Calculated properties

formula & space group & theory & remark & result \\
\hline
hcp Au & P6$_{3}$/mmc & DFT (PBEsol) & doubtful & unit cell volume (2 atoms) 34.62 Å³ \\
hexagonal ordered BaGe$_{1.5}$Si$_{0.5}$ & P$\bar{6}$m2 & HISS+SOC & - & unit cell volume (6 atoms) 162.8 Å³ \\